Simulation summary

tetragonal Cl4 Cs2 Eu1 [I4/mmm]
functional: r2SCAN+rVV10
size of the Eu NMR quadrupolar coupling C_Q: 38.1 MHz
max. NQR freq. (Eu): 11.4 MHz

rhombohedral RbCmPo2 [R-3m]
functional: r2SCAN+rVV10
splitting between the top valence band and the next same-spin band: 0.01 eV

K-phase YSiO2N [C2/c], carbon on the oxygen site (C_O), site 8f at 0.16 0.48 0.7
functional: DD-RSH-CAM
remark: By its imaginary polar vibration the perfect crystal would distort at 0 K, and these numbers are for the undistorted form
transition level (4+/2+) above E_v: 2.53 eV
transition level (4+/2+) below E_c: 4.58 eV
double donor level (2+/+) above E_v: 3.20 eV
double donor level (2+/+) below E_c: 3.90 eV
double acceptor level (-/2-) above E_v: 4.01 eV
double acceptor level (-/2-) below E_c: 3.10 eV

trigonal Be1 Cd2 Te3 [P3m1]
functional: GW (G0W0 from HSE06)
computed direct gap E_g,dir: 2.308 eV

monoclinic K2Zr(C2O4)3·2H2O [C2/c]
functional: r2SCAN+rVV10
Bader partial charge averaged over K sites: 0.89 e
Bader partial charge averaged over Zr sites: 2.73 e
Bader partial charge averaged over H sites: 0.62 e
Bader partial charge averaged over C sites: 1.75 e
Bader partial charge averaged over O sites: -1.25 e

tetragonal Cs1 Ir1 O4 Rb2 [I-4m2]
functional: SCAN+rVV10
remark: doubtful
hole effective mass m_h* harmonically averaged over directions: 5.342 m_0

tetragonal Ag1 Cl4 Na3 [I4/mmm]
functional: DFT (r2SCAN)
m_h* (ab plane): 0.53 m_0

cubic Cr1 Mn3 [Pm-3m]
functional: DFT (PBEsol)
elastic tensor component C44: 164.6 GPa
ν (Hill average): 0.334
polycrystalline P-wave velocity: 7.259 km/s
speed of sound (shear waves, polycrystal): 3.628 km/s
Debye temperature from elastic wave velocities: 551.7 K